Simulation summary

With HSE06 + SOC, we obtain for negative charge carriers (e⁻) in langasite-type La3Ga5HfO14 a maximum S²σ/τ at 300 K of 2.7 ×10¹⁰ W/(m K² s), a maximum S²σ/τ at 600 K of 7.5 ×10¹⁰ W/(m K² s) and a maximum S²σ/τ at 900 K of 14 ×10¹⁰ W/(m K² s).

Calculations on 1L InSe contacted by Cr(110) with r2SCAN+rVV10 (remark: the sheet didn't stay whole) yield a rigid work of separation of 3.92 J/m2, an interface distance d of 1.94 angstrom, a work function Φ of the contact of 5.04 eV and a shift of the vacuum level caused by the 2D overlayer of 0.0678 eV.

With r2SCAN+rVV10, we obtain for AgSbS3 [R-3] an E(VB) − E(VB−1) of 0.00 eV.

Calculations on the lithium–barium complex (Li_i–Ba_Hf) in monoclinic HfO2 [P2_1/c] with HSE06 (remark: the host may rearrange around Ba_Hf–Li_i(+1)) yield a metastable (0/+1) thermodynamic transition level above the valence band edge of 1.43 eV and a metastable (0/+1) thermodynamic transition level below the conduction band edge of 4.25 eV.